CdVAlO$_{4}$ in Imma, no. 74 by r2SCAN => cell volume (28 atoms) 310.0 Å³
Ba$_{4}$AlIn$_{3}$Sn$_{4}$H$_{4}$ in P3m1, no. 156 by HSE06 => cell volume (16 atoms) 417.8 Å³
WP in I41md by PBEsol => volume of the conventional unit cell (Z = 4) 114.5 Å³, volume per atom 14.31 Å³
Ba$_{3}$Sb$_{2}$P$_{4}$ in P2$_{1}$/c, no. 14 by r2SCAN => unit cell volume (36 atoms) 1120 Å³, volume per atom 31.11 Å³
FeNi in C2/m by r2SCAN => unit cell volume (Z = 4) 89.84 Å³
NpF$_{3}$ in P6$_{3}$/m, no. 176 by r2SCAN => conventional cell volume (8 atoms) 127.8 Å³
NaAuC2 in C2/m by r2SCAN => unit cell volume (8 atoms) 144.5 Å³, volume per atom 18.06 Å³
CdZnTe$_{2}$ in P3m1, no. 156 by PBE => unit cell volume (4 atoms) 133.1 Å³
Hf$_{2}$Co$_{4}$AgAu in I4/mmm, no. 139 by r2SCAN => volume of the conventional unit cell (Z = 2) 226.3 Å³
SrTeSO$_{6}$ in R3, no. 146 by LDA => unit cell volume (hexagonal axes) 545.6 Å³, number of atoms in the cell 27, volume per atom 20.21 Å³
C$_{12}$H$_{14}$CoN$_{4}$O$_{6}$S$_{2}$ in P2$_{1}$/c, no. 14 by r2SCAN+rVV10 => unit cell volume 854.1 Å³, number of atoms in the cell 78, volume per atom 10.95 Å³
Sr$_{2}$HfZrO$_{6}$ in Amm2, no. 38 by SevenNet-l3i5 (machine-learned potential) => cell volume 290.9 Å³, number of formula units Z 2
ZrZnCuIn in F$\bar{4}$3m, no. 216 by PBEsol => unit cell volume 267.3 Å³, number of formula units Z 4, volume per atom 16.70 Å³
MgLaCuAu in R3m, no. 160 by N12 => unit cell volume (hexagonal axes) 264.5 Å³, number of formula units Z 3
ZrPt$_{2}$Se$_{3}$Te$_{3}$ in Cm, no. 8 by rev-vdW-DF2 => unit cell volume 448.5 Å³, number of formula units Z 2
PaOBrF$_{2}$ in Pnma, no. 62 by r2SCAN+rVV10 => cell volume 343.0 Å³, number of formula units Z 4